Simulation summary

C₂Ge₂NbTi₃ [P3m1, no. 156] | r2SCAN meta-GGA | Ti 3d PDOS per atom integrated over occupied states 2.8 | Ti 3d-band center vs. E_F (occupied states) -2.76 eV | Nb 4d PDOS per atom integrated over occupied states 4.1 | Nb 4d-band center vs. E_F (occupied states) -3.46 eV | Ge 4s PDOS per atom integrated over occupied states 1.5 | Ge 4s-band center vs. E_F (occupied states) -8.90 eV
Pd9PtBi2 [P4/mmm] | r2SCAN meta-GGA | Pd 4d PDOS per atom integrated over occupied states 9.3 | Pd 4d-band center vs. E_F (occupied states) -2.54 eV | Pt 5d PDOS per atom integrated over occupied states 9.0 | Pt 5d-band center vs. E_F (occupied states) -2.40 eV | Bi 6s PDOS per atom integrated over occupied states 1.7 | Bi 6s-band center vs. E_F (occupied states) -11.28 eV
CsNp₂Rb₃Te₆ [C2/m, no. 12] | r2SCAN+rVV10 | Cs 5p PDOS per atom integrated over occupied states 6.0 | Cs 5p-band center vs. E_F (occupied states) -8.07 eV | Rb 4p PDOS per atom integrated over occupied states 6.0 | Rb 4p-band center vs. E_F (occupied states) -11.31 eV | Np 6d PDOS per atom integrated over occupied states 2.2 | Np 5f PDOS per atom integrated over occupied states 4.0
CoCrO₆W [P4₂nm, no. 102] | r2SCAN+U | O 2p PDOS per atom integrated over occupied states 4.9 | normalized first moment of the occupied O 2p projected density of states about the VBM -3.85 eV
B₄Co₄Dy [P4₂/nmc, no. 137] | r2SCAN meta-GGA | Dy 5d PDOS per atom integrated over occupied states 2.2 | Dy 5d-band center vs. E_F (occupied states) -3.82 eV | Co 3d PDOS per atom integrated over occupied states 7.8 | Co 3d-band center vs. E_F (occupied states) -2.43 eV | B 2p PDOS per atom integrated over occupied states 2.6 | B 2p-band center vs. E_F (occupied states) -4.54 eV
C8H10CuN8O6 [P-1] | r2SCAN+rVV10 | N 2p PDOS per atom integrated over occupied states 3.3 | normalized first moment of the occupied N 2p projected density of states about the VBM -5.44 eV | H 1s PDOS per atom integrated over occupied states 0.6 | normalized first moment of the occupied H 1s projected density of states about the VBM -6.71 eV
C₃NO₄Sc₈ [R-3m, no. 166] | r2SCAN meta-GGA | Sc 3d PDOS per atom integrated over occupied states 1.6 | Sc 3d-band center vs. E_F (occupied states) -3.68 eV | C 2p PDOS per atom integrated over occupied states 3.5 | C 2p-band center vs. E_F (occupied states) -2.42 eV | O 2p PDOS per atom integrated over occupied states 5.0 | O 2p-band center vs. E_F (occupied states) -5.94 eV
CoErSn [Pnma, no. 62] | r2SCAN meta-GGA | Er 5d PDOS per atom integrated over occupied states 2.2 | Er 5d-band center vs. E_F (occupied states) -2.29 eV | Co 3d PDOS per atom integrated over occupied states 7.8 | Co 3d-band center vs. E_F (occupied states) -2.13 eV | Sn 5s PDOS per atom integrated over occupied states 1.3 | Sn 5s-band center vs. E_F (occupied states) -8.01 eV
CuDyO₈W₂ [P-1, no. 2] | r2SCAN meta-GGA | Dy 5d PDOS per atom integrated over occupied states 1.1 | normalized first moment of the occupied Dy 5d projected density of states about the VBM -5.52 eV | Cu 3d PDOS per atom integrated over occupied states 9.6 | normalized first moment of the occupied Cu 3d projected density of states about the VBM -0.82 eV | W 5d PDOS per atom integrated over occupied states 3.1 | normalized first moment of the occupied W 5d projected density of states about the VBM -6.46 eV
Cu2Au6Zn [P42/mnm] | r2SCAN meta-GGA | Cu 3d PDOS per atom integrated over occupied states 9.8 | Cu 3d-band center vs. E_F (occupied states) -2.49 eV | Au 5d PDOS per atom integrated over occupied states 9.8 | Au 5d-band center vs. E_F (occupied states) -4.69 eV | Zn 3d PDOS per atom integrated over occupied states 10 | Zn 3d-band center vs. E_F (occupied states) -7.80 eV
B₂Nb₅Sn [I4/mcm, no. 140] | r2SCAN meta-GGA | B 2p PDOS per atom integrated over occupied states 2.5 | B 2p-band center vs. E_F (occupied states) -3.10 eV
AgHfPdTi [P4mm, no. 99] | r2SCAN meta-GGA | Ag 4d PDOS per atom integrated over occupied states 9.7 | Ag 4d-band center vs. E_F (occupied states) -5.30 eV